DFT results

[DFT (r2SCAN)] intermetallic IrCuGa (P-6m2): Cu-site field-gradient asymmetry parameter = 0.00, main component V_zz of the EFG tensor at Ga = 7.42 ×10²¹ V/m², Ga-site field-gradient asymmetry parameter = 0.00
[DFT (r2SCAN)] intermetallic Mg₂Ni₃Cu (R-3m): imaginary part of the interband dielectric function at 3 eV = 10, imaginary part of the interband dielectric function at 5 eV = 5.1
[r2SCAN+rVV10] Hg₂CdTe₂S (Cmc2₁): density of states effective mass for electrons = 0.031 m_0, electron effective density of states (Nc) at 300 K = 1.4e+17 cm⁻³, energy separation to the next conduction band = 1.05 eV, effective mass of a hole (m*_h) = 0.76 m_0, m*_DOS,h = 0.99 m_0, effective DOS N_v (T = 300 K) = 2.5e+19 cm⁻³
[DFT (PBEsol)] Zr2AuGa (Cmmm): wavenumber of the lowest-lying optical phonon at the Brillouin zone centre (negative if imaginary) = 48.79 cm-1
[SOGGA11-X] Ag₂AlGaSTe₃ (P1): calculated energy band gap = 3.43 eV
[DFT (r2SCAN)] VCo4Al5 (P4/mmm): elastic stiffness constant C11 = 325 GPa, elastic stiffness constant C12 = 66.3 GPa, elastic stiffness constant C13 = 106 GPa, elastic stiffness constant C33 = 207 GPa, elastic stiffness constant C44 = 152 GPa, elastic stiffness constant C66 = 122 GPa
[DD-RSH-CAM] beta-ZnP₂, P vacancy, crystallographic site 4e, x/a = 0.38, y/b = 0.57, z/c = 0.72 (remark: further charges may be stable): ZPL of the conduction-band-to-defect transition (initial charge state +1) = 0.89 eV, structural relaxation energy after a defect of charge +1 captures an electron = 0.14 eV, average phonon energy for electron capture in charge state +1 = 38 meV, lower limit on the Huang–Rhys factor for electron capture by a center of charge +1 = 3.8, classical NMP barrier (e⁻ capture, initial charge state +1) = 0.97 eV, emission peak energy for radiative electron capture in charge state +1 = 0.75 eV
[DFT (r2SCAN)] CsKBi₂O₄ (cesium potassium bismuth oxide) (C2): average partial charge on cesium by Bader partitioning = 0.82 e, average partial charge on potassium by Bader partitioning = 0.86 e, average partial charge on bismuth by Bader partitioning = 1.69 e, average partial charge on oxygen by Bader partitioning = -1.27 e
[r2SCAN+U] KUPuBr₆ (potassium uranium plutonium bromide) (P-31c): shortest U–Br bond length = 2.94 angstrom, shortest Pu–Br bond length = 3.02 angstrom, shortest K–Br bond length = 3.32 angstrom
[hybrid DFT (HSE06)] CuPt-ordered GaAlAs2 (R3m): average volume per atom = 22.9 Å³/atom
[DFT (r2SCAN)] intermetallic MgLaYAl (P-43m): volumetric mass density = 4.227 g/cc, average distance from each atom to its closest neighbor = 3.236 angstrom, a-axis lattice constant = 7.598 angstrom
[r2SCAN+U+rVV10] Na₂PbNiCl₆ (sodium lead nickel chloride) (R3): splitting between the top valence band and the next same-spin band = 0.12 eV
[DFT (r2SCAN)] intermetallic Ca₄MgZnGa₂ (R-3m): Ca 3d contribution to N(E_F) in states per eV per Ca atom = 0.36, Zn 3d contribution to N(E_F) in states per eV per Zn atom = 0.005, Ga 4s contribution to N(E_F) in states per eV per Ga atom = 0.014, Ga 4p contribution to N(E_F) in states per eV per Ga atom = 0.66
[DFT (r2SCAN)] Ca₅Ag₂Sb (calcium silver antimonide) (I4/mcm): Fermi-level density of states = 0.49 per eV per atom
[r2SCAN+rVV10] C₁₀H₁₀MnN₄O₁₀ (P2₁/c): mean atoms-in-molecules (AIM) basin volume for Mn = 10.5 Å³, mean atoms-in-molecules (AIM) basin volume for C = 7.1 Å³, mean atoms-in-molecules (AIM) basin volume for O = 16.6 Å³, mean atoms-in-molecules (AIM) basin volume for N = 13.4 Å³, mean atoms-in-molecules (AIM) basin volume for H = 2.5 Å³
[r2SCAN+rVV10 with HSE06 band edges] TlSbP₂S₆ (P2₁), Cl-on-S substitution, Wyckoff 2a (0.33, 0.42, 0.0), at the chemical potential limit that most favors the defect: ΔE_f(q = +1) with the Fermi energy at the VBM = -0.64 eV, ΔE_f(q = -1) with the Fermi energy at the VBM = 2.38 eV
[hybrid DFT (HSE06)] Ti₆BP₂ (P-62m): C33 = 278.1 GPa, C44 = 140.7 GPa, VRH Poisson's ratio = 0.212, v_L (polycrystal) = 8.517 km s⁻¹, polycrystalline transverse sound velocity = 5.147 km s⁻¹, Debye temperature Θ_D from the average sound velocity = 707.1 K
[r2SCAN+rVV10] CsPb₂ScBr₈ (cesium lead scandium bromide) (P-1): main component V_zz of the EFG tensor at Sc = 0.57 ×10²¹ V/m², Sc-site field-gradient asymmetry parameter = 0.46, absolute value of eQV_zz/h at the scandium nucleus = 3.02 MHz, highest ν_NQR(Sc) = 0.633 MHz
[r2SCAN+rVV10] Pb₁₅TiO₁₇ (lead titanium oxide) (Pmm2), evaluated at temperature T = 300 K: cubic anharmonic force as a percentage of the harmonic force at classical thermal displacements = 18, percent of heat-carrying phonon scattering due to four-phonon processes = 9
[DFT (r2SCAN)] Si2CGe (P3m1), +2.4% biaxial strain in the (0001) plane: average volume per atom = 15.8 Å³/atom
[PET-OMAD-S (machine-learned potential)] Hf₅N₄ (hafnium nitride) (R-3m), Ti-on-Hf substitution (site 1 of 3), site fraction 1/20: energy of substitution = 0.10 eV
[DFT (PBEsol)] CoIn3 (P42/mnm), +0.8% biaxial strain in the (100) plane: N(E) within ~0.4 eV of E_F = 0.443 states/eV per atom, strain energy E_s = 1.241 meV per atom, average in-plane stress (σ_xx + σ_yy)/2 (tensile > 0) = 1.214 GPa
[DFT (r2SCAN)] intermetallic Y₅Au (C2/m): B_0 = 46 GPa
[DFT (r2SCAN)] SrBiO3 (R-3c): volumetric mass density = 7.32 g/cc
[DFT (PBEsol)] Sc₂Ni₂Ge (scandium nickel germanide) (Immm), (010)-plane biaxial strain: +2% (remark: without LO-TO splitting): highest-frequency Γ mode without LO–TO splitting = 277 cm-1
[DFT (r2SCAN)] Ag₂TaNbO₆ (silver tantalum niobium oxide) (P2₁2₁2): energy above hull (E_hull) = 10 meV per atom, atomisation energy per atom = 5.87 eV per atom, volumetric mass density = 7.99 g/cc, formation energy with SOC = -2.150 eV per atom
[r2SCAN+rVV10] LuSI (Pmmn): calculated direct band gap with SOC = 2.65 eV
[r2SCAN+rVV10] KAlBr₄ (potassium aluminum bromide) (Pnna): Br a-axis RMS displacement at 298 K = 0.178 angstrom, root mean square displacement (RMSD) of Br along the crystallographic b axis at 298 K = 0.204 angstrom, Br c-axis RMS displacement at 298 K = 0.191 angstrom
[r2SCAN+rVV10] YSb3S6 (P21/m): average volume per atom = 24.4 Å³/atom
[PET-OMat-S (machine-learned potential)] CrWNi10 (Cm): B_0 = 207 GPa
[r2SCAN+rVV10] InTaS₄ (indium tantalum sulfide) (P2₁): average volume per atom = 23.1 Å³/atom
[r2SCAN+U] MgCoCr₄O₈ (magnesium cobalt chromium oxide) (I-4m2): average volume per atom = 10.4 Å³/atom